Simulation summary

Experiment gives Mg2Si (Fm-3m) a Debye temperature of 398 K. We ran GGA-PBEsol on Mg₂Si (Fm3̄m, no. 225) and found that its longitudinal speed of sound in a polycrystal is 7.671 km/s, its transverse speed of sound in a polycrystal is 4.818 km/s and its elastic Debye temperature is 571.8 K.
When ZrScNi₄Si₄ (Cmmm, no. 65) is calculated with GGA-PBEsol, the longitudinal speed of sound in a polycrystal is 6.817 km/s, the transverse speed of sound in a polycrystal is 3.640 km/s and the elastic Debye temperature is 508.7 K.
When LiMgPdSn (F4̄3m, no. 216) is calculated with PET-OMAD-S (machine-learned potential), the longitudinal speed of sound in a polycrystal is 4.386 km/s, the transverse speed of sound in a polycrystal is 2.323 km/s and the elastic Debye temperature is 303.2 K.
We ran PET-OMAD-S (machine-learned potential) on Ti3Pt (Pm-3n) and found that its longitudinal speed of sound in a polycrystal is 5.242 km/s, its transverse speed of sound in a polycrystal is 2.857 km/s and its elastic Debye temperature is 381.0 K.
We ran PET-OMAD-S (machine-learned potential) on RuPtAgGa (F4̄3m, no. 216) and found that its longitudinal speed of sound in a polycrystal is 4.402 km/s, its transverse speed of sound in a polycrystal is 1.872 km/s and its elastic Debye temperature is 257.6 K.
We ran SevenNet-0 (machine-learned potential) on TiCuAl (F4̄3m, no. 216) and found that its longitudinal speed of sound in a polycrystal is 5.653 km/s, its transverse speed of sound in a polycrystal is 2.603 km/s and its elastic Debye temperature is 344.0 K.
We ran GGA-PBEsol on Co₃OsAl₄ (Im3̄m, no. 229) and found that its longitudinal speed of sound in a polycrystal is 6.829 km/s, its transverse speed of sound in a polycrystal is 4.010 km/s and its elastic Debye temperature is 579.0 K.
Experiment gives ZnS (F-43m) a longitudinal speed of sound of 5.38 km/s (sphalerite), a transverse speed of sound of 2.56 km/s (sphalerite, mean value for mineral) and a Debye temperature of 350 K (zinc blende, from elastic constants). We ran PET-OMAD-S (machine-learned potential) on sphalerite (ZnS) and found that its longitudinal speed of sound in a polycrystal is 5.341 km/s, its transverse speed of sound in a polycrystal is 2.811 km/s and its elastic Debye temperature is 349.3 K.
When ScInN₂ (R3m, no. 160) (uniaxial strain ε = +0.75% along [112̄0]) is calculated with GGA-PBEsol, the longitudinal speed of sound in a polycrystal is 6.187 km/s, the transverse speed of sound in a polycrystal is 2.953 km/s and the elastic Debye temperature is 403.0 K.
When In₃GaP₄ (P4̄3m, no. 215) is calculated with GGA-PBEsol, the longitudinal speed of sound in a polycrystal is 5.054 km/s, the transverse speed of sound in a polycrystal is 2.790 km/s and the elastic Debye temperature is 321.0 K.
When MgZnSn (F4̄3m, no. 216) is calculated with PET-OMAD-S (machine-learned potential), the longitudinal speed of sound in a polycrystal is 3.926 km/s, the transverse speed of sound in a polycrystal is 2.003 km/s and the elastic Debye temperature is 241.2 K.
We ran optB86b-vdW on LiGa (Fd3̄m, no. 227) and found that its longitudinal speed of sound in a polycrystal is 4.356 km/s, its transverse speed of sound in a polycrystal is 2.552 km/s and its elastic Debye temperature is 341.7 K.
When BeZnS₂ (P4̄m2, no. 115) (uniaxial strain ε = -2.4% along [001]) is calculated with GGA-PBEsol, the longitudinal speed of sound in a polycrystal is 6.606 km/s, the transverse speed of sound in a polycrystal is 3.642 km/s and the elastic Debye temperature is 475.3 K.
When MoIrCo₂ (P4/mmm, no. 123) is calculated with GGA-PBEsol, the longitudinal speed of sound in a polycrystal is 6.239 km/s, the transverse speed of sound in a polycrystal is 3.499 km/s and the elastic Debye temperature is 502.7 K.
We ran PET-OMAD-S (machine-learned potential) on Li₂CuSn (F4̄3m, no. 216) and found that its longitudinal speed of sound in a polycrystal is 4.191 km/s, its transverse speed of sound in a polycrystal is 2.346 km/s and its elastic Debye temperature is 315.5 K.
We ran PET-OMAD-S (machine-learned potential) on B2 RhGa and found that its longitudinal speed of sound in a polycrystal is 5.022 km/s, its transverse speed of sound in a polycrystal is 2.408 km/s and its elastic Debye temperature is 340.0 K.
As measured, unstrained Sn (I41/amd) has a longitudinal speed of sound of 3.32 km/s (293 K, isotropic solid) and a transverse speed of sound of 1594 m/s (293 K). As measured, unstrained Sn (gray, Fd-3m) has a Debye temperature of 210 K. When α-Sn (Fd-3m) (-3% biaxial strain in the (001) plane) is calculated with GGA-PBEsol, the longitudinal speed of sound in a polycrystal is 3.663 km/s, the transverse speed of sound in a polycrystal is 1.947 km/s and the elastic Debye temperature is 200.4 K.
We ran GGA-PBEsol on Au₂Al₃Ga (Pn3̄m, no. 224) and found that its longitudinal speed of sound in a polycrystal is 4.407 km/s, its transverse speed of sound in a polycrystal is 2.142 km/s and its elastic Debye temperature is 273.0 K.
Experimentally, KTaO3 (Pm-3m) has a Debye temperature of 594 K (cubic perovskite, from elastic constants, low-temperature limit). When perovskite KTaO₃ is calculated with PET-MAD-S 1.6 (machine-learned potential), the longitudinal speed of sound in a polycrystal is 6.963 km/s, the transverse speed of sound in a polycrystal is 4.105 km/s and the elastic Debye temperature is 579.9 K.
When fluorite-type PtGa₂ (Fm3̄m, no. 225) is calculated with MACE-MPA-0 (machine-learned potential), the longitudinal speed of sound in a polycrystal is 3.303 km/s, the transverse speed of sound in a polycrystal is 1.274 km/s and the elastic Debye temperature is 163.9 K.
Measurements on Ca (Fm-3m) at ambient pressure find a transverse speed of sound of 2.49 km/s. Measurements on Ca (fcc (A1), Fm-3m) at ambient pressure find a longitudinal speed of sound of 4180 m/s (348 K). Measurements on Ca (fcc, Fm-3m) at ambient pressure find a Debye temperature of 230 K. When fcc Ca (under an applied pressure of 1.5 GPa) is calculated with PET-OMAD-S (machine-learned potential), the longitudinal speed of sound in a polycrystal is 4.376 km/s, the transverse speed of sound in a polycrystal is 2.275 km/s and the elastic Debye temperature is 226.3 K.
When YZnPb (F-43m) is calculated with PET-OMAD-S (machine-learned potential), the longitudinal speed of sound in a polycrystal is 2.953 km/s, the transverse speed of sound in a polycrystal is 1.225 km/s and the elastic Debye temperature is 141.8 K.
Experiment gives TiN (Fm-3m) a longitudinal speed of sound of 9.4 km/s (Brillouin scattering), a transverse speed of sound of 5.72 km/s (Brillouin scattering) and a Debye temperature of 636 K (B1, calorimetric, computed per mole of metal atoms, not per mole of all atoms, low-temperature specific heat). When TiN is calculated with GFN1-xTB (tight binding), the longitudinal speed of sound in a polycrystal is 8.157 km/s, the transverse speed of sound in a polycrystal is 4.282 km/s and the elastic Debye temperature is 681.1 K.
We ran PET-OMAD-S (machine-learned potential) on InB₃N₄ (P4̄3m, no. 215) and found that its longitudinal speed of sound in a polycrystal is 9.521 km/s, its transverse speed of sound in a polycrystal is 5.446 km/s and its elastic Debye temperature is 901.0 K.
Experimentally, unstrained CdSe (P63mc) has a longitudinal speed of sound of 3.63 km/s, a transverse speed of sound of 1.59 km/s and a Debye temperature of 181 K. We ran GGA-PBEsol on zinc blende CdSe (F4̄3m, no. 216) (ε_biax = +1.6% in the (001) plane) and found that its longitudinal speed of sound in a polycrystal is 3.557 km/s, its transverse speed of sound in a polycrystal is 1.665 km/s and its elastic Debye temperature is 182.8 K.
We ran PET-OMat-S+D3(BJ) (machine-learned potential) on Al₄AsP₃ (P4̄3m, no. 215) and found that its longitudinal speed of sound in a polycrystal is 7.251 km/s, its transverse speed of sound in a polycrystal is 4.051 km/s and its elastic Debye temperature is 487.8 K.
We ran LDA on BaPb3Se4 (Pm-3m) and found that its longitudinal speed of sound in a polycrystal is 3.416 km/s, its transverse speed of sound in a polycrystal is 1.861 km/s and its elastic Debye temperature is 200.5 K.
In the lab, LiCl (Fm-3m) shows a longitudinal speed of sound of 5.26 km/s (298 K), a transverse speed of sound of 3.046 km/s (rock salt, 295 K, Hill average of measured single-crystal constants, ultrasonic pulse) and a Debye temperature of 422 K. We ran GGA-PBE on rock salt LiCl (Fm3̄m, no. 225) and found that its longitudinal speed of sound in a polycrystal is 5.350 km/s, its transverse speed of sound in a polycrystal is 3.145 km/s and its elastic Debye temperature is 403.2 K.
Experimentally, GaSb (F-43m) has a longitudinal speed of sound of 4.3 km/s, a transverse speed of sound of 2.52 km/s and a Debye temperature of 266 K (zincblende, 300 K). We ran GGA-PBEsol on GaSb and found that its longitudinal speed of sound in a polycrystal is 4.078 km/s, its transverse speed of sound in a polycrystal is 2.353 km/s and its elastic Debye temperature is 254.3 K.
We ran GGA-PBEsol on alpha-Zr₂N₂S (ε_biax = +1% in the (0001) plane) and found that its longitudinal speed of sound in a polycrystal is 6.953 km/s, its transverse speed of sound in a polycrystal is 3.844 km/s and its elastic Debye temperature is 523.9 K.
When Zr2TaB6 (R-3m) is calculated with GGA-PBE, the longitudinal speed of sound in a polycrystal is 8.350 km/s, the transverse speed of sound in a polycrystal is 5.282 km/s and the elastic Debye temperature is 806.8 K.
Experiment gives Cr (A2 (bcc), Im-3m) at ambient pressure a longitudinal speed of sound of 6850 m/s (323 K). Experiment gives Cr (Im-3m) at ambient pressure a transverse speed of sound of 4005 m/s (293 K). Experiment gives Cr (bcc, Im-3m) at ambient pressure a Debye temperature of 630 K. We ran PET-OMAD-S (machine-learned potential) on bcc Cr (under an applied pressure of 6 GPa) and found that its longitudinal speed of sound in a polycrystal is 7.164 km/s, its transverse speed of sound in a polycrystal is 3.558 km/s and its elastic Debye temperature is 537.0 K.